Computed values

- Mg4Rh3Ir (R-3m): DFT (PBEsol) unit-cell volume (hexagonal axes) 351.7 Å³, number of formula units Z 3